Simulation summary

Zn2Sn2Sb3As in C2; r²SCAN+rVV10; splitting of the top two valence bands 0.01 eV
Rb3Ag3P2 in R-3m; r²SCAN+rVV10; splitting of the top two valence bands 0.00 eV
CsAcO2 in R-3m; DFT-r2SCAN; splitting of the top two valence bands 0.09 eV
BaBe2AsP in I4mm; DFT-r2SCAN; splitting of the top two valence bands 0.00 eV
C2H6NO4RbS2 in P21/c; r²SCAN+rVV10; splitting of the top two valence bands 0.00 eV
RbB3N2H12 in P2_1/c; DFT-r2SCAN; splitting of the top two valence bands 0.00 eV
C6H15Cl3N3P3 in P-1; r²SCAN+rVV10; splitting of the top two valence bands 0.04 eV
Sr2YbAsCl3 in P4/mmm; r²SCAN+rVV10; splitting of the top two valence bands 0.00 eV
CoAuO2 in R-3m; r²SCAN+U; splitting of the top two valence bands 1.45 eV
sodium niobate in Pmc2_1; DFT-r2SCAN; splitting of the top two valence bands 0.00 eV
Y2CI2 in P-3m1; r²SCAN+rVV10; splitting of the top two valence bands 0.00 eV
C10H18O4 in P2_1/c; r²SCAN+rVV10; splitting of the top two valence bands 0.00 eV
Cs2NaTlSb2 in Ibam; r²SCAN+rVV10; splitting of the top two valence bands 0.11 eV
vaterite-type YBO3 in C2/c; DFT-r2SCAN; splitting of the top two valence bands 0.00 eV
AlPS4 in I-4; DFT-r2SCAN; splitting of the top two valence bands 0.34 eV
Si3PH9 in P2_1/c; r²SCAN+rVV10; splitting of the top two valence bands 0.00 eV
Hg2GeSiP4 in I-4; DFT-r2SCAN; splitting of the top two valence bands 0.16 eV
prilocaine in P-1; r²SCAN+rVV10; splitting of the top two valence bands 0.04 eV
Zr3Pt3As4 in I-43d; DFT-r2SCAN; splitting of the top two valence bands 0.00 eV
AcPaS4 in P4/mmm; r²SCAN+rVV10; splitting of the top two valence bands 0.43 eV
YInTeS in R3m; r²SCAN+rVV10; splitting of the top two valence bands 0.93 eV
RbTlBeBr4 in P21/m; r²SCAN+rVV10; splitting of the top two valence bands 0.00 eV
Tl2ThF6 in P-62m; DFT-r2SCAN; splitting of the top two valence bands 0.00 eV
Tl2SnAs2Se6 in P-3; r²SCAN+rVV10; splitting of the top two valence bands 0.07 eV